DFT results

zinc-blende CdTe in F-43m | DFT (LDA) | unit cell volume 262.1 Å³ | number of formula units Z 4 | volume per atom 32.76 Å³
HgSb₂Se₂Cl₂ in C2/m | DFT (r2SCAN) | cell volume V 413.0 Å³ | number of atoms in the cell 14